Within DFT-r2SCAN, ZrCu₆Si₂ (P4/mmm) is found to have a ħω_p of 4.85 eV, a root mean square (RMS) electron velocity on the Fermi surface of 5.73 ×10⁵ m/s, a ρλ of 13.1 ×10⁻¹⁶ Ω m², a lowest free-carrier plasma energy of 4.79 eV, a max. plasma freq. of 4.97 eV and a product of resistivity and electron mean free path along the most favourable axis of 12.4 ×10⁻¹⁶ Ω m².